| formula | symmetry | theory | result |
|---|---|---|---|
| Ni3Zn2Ga | P4/mmm | PBE | conventional cell volume (6 atoms) 73.37 Å³ |
| InGaAl2Sb4 | C2/m | PBEsol | conventional cell volume 387.4 Å³; number of atoms in the cell 16 |
| O'-form phosphorus(V) oxide | - | r2SCAN+rVV10 | conventional cell volume (28 atoms) 317.0 Å³ |
| NaSbS2 | P4/mmm | PBEsol | conventional cell volume (Z = 1) 83.63 Å³ |